Computed values

Crystal  Symmetry  Theory  Result
rhombohedral SrBiSbB2O7  R3  r2SCAN  unit-cell volume (hexagonal axes) 481.9 Å³; number of atoms in the cell 36
tetragonal NaSrTeF  P4/nmm  r²SCAN+rVV10  unit-cell volume 194.9 Å³; number of formula units Z 2
trigonal Cd6SeSTe4  P3  LDA  unit-cell volume (12 atoms) 365.5 Å³; volume per atom 30.46 Å³
monoclinic TlBiCuCl6  C2  r²SCAN+U+rVV10  unit-cell volume (18 atoms) 527.0 Å³
hexagonal Sc3V2Si3  P6_3/mcm  r2SCAN  unit-cell volume 266.2 Å³; number of atoms in the cell 16; volume per atom 16.64 Å³
monoclinic ZrNiGe2Si2  C2  PBE  unit-cell volume (Z = 2) 193.7 Å³
trigonal NbIO6  P312  r²SCAN+D4  unit-cell volume (Z = 1) 119.0 Å³; volume per atom 14.87 Å³
monoclinic HfZrTi2O8  Pm  PBEsol  unit-cell volume 127.4 Å³; number of atoms in the cell 12
tetragonal Fe2YSi2  I4/mmm  PBE  unit-cell volume (10 atoms) 150.1 Å³
rhombohedral GeVTe3  R-3  rVV10  unit-cell volume (hexagonal axes, 30 atoms) 869.9 Å³
Lu2MnNi2  Immm  PET-OMat-S (machine-learned potential)  unit-cell volume 173.1 Å³; number of formula units Z 2
cubic MgHfPd2  Fm-3m  AM05  unit-cell volume (16 atoms) 266.0 Å³
Mg6GeO8  Fm-3m  rigid-ion Morse (force field)  unit-cell volume (Z = 4) 608.9 Å³; volume per atom 10.15 Å³
cubic Sr7Pd24ZrO32  Im-3  r2SCAN  unit-cell volume 1592 Å³; number of atoms in the cell 128; volume per atom 12.44 Å³
monoclinic As4Se3SCl4  Cm  r²SCAN+D3(BJ)  unit-cell volume (Z = 2) 598.1 Å³
monoclinic Na2YOsO6  P2_1/c  r2SCAN  unit-cell volume 250.8 Å³; number of formula units Z 2
tetragonal ZnVN2  I-42d  r2SCAN  unit-cell volume 182.6 Å³; number of atoms in the cell 16
cubic MnAu2Zn  Fm-3m  r2SCAN  unit-cell volume (Z = 4) 256.5 Å³
Ti3V3MoCo  Fmmm  r2SCAN  unit-cell volume 919.4 Å³; number of atoms in the cell 64
cubic WMn2Be  Fm-3m  PBEsol  unit-cell volume 182.2 Å³; number of formula units Z 4
orthorhombic Ti5Ag  Cmmm  r2SCAN  unit-cell volume 208.2 Å³; number of atoms in the cell 12
LiCa2Br5  Cmcm  r²SCAN+rVV10  unit-cell volume (Z = 4) 1046 Å³
tetragonal Rh5Pt2  I4/mmm  r2SCAN  unit-cell volume (14 atoms) 198.4 Å³
In3Al2As4P  Imm2  SevenNet-0 (machine-learned potential)  unit-cell volume 525.9 Å³; number of formula units Z 2; volume per atom 26.29 Å³
orthorhombic La4RhZn3  Pmm2  HSEsol  unit-cell volume 206.9 Å³; number of formula units Z 1; volume per atom 25.86 Å³
C14H20MnN2O10  P-1  r²SCAN+rVV10  unit-cell volume 408.9 Å³; number of atoms in the cell 47
hexagonal MgV4GaC2  P-6m2  N12  unit-cell volume 97.80 Å³; number of formula units Z 1; volume per atom 12.22 Å³
tetragonal BeCd3O4  I-42m  PBEsol  unit-cell volume (Z = 2) 208.4 Å³; volume per atom 13.02 Å³
cubic BaSnO3  Pm-3m  rigid-ion Morse (force field)  unit-cell volume (Z = 1) 70.20 Å³
tetragonal SnCdS2  P4mm  rev-vdW-DF2  unit-cell volume (4 atoms) 97.56 Å³
WMo3Te8  Pm  rev-vdW-DF2  unit-cell volume 308.1 Å³; number of formula units Z 1
Mo3Ir  Pm-3n  PET-MAD-S 1.6 (machine-learned potential)  unit-cell volume (8 atoms) 122.3 Å³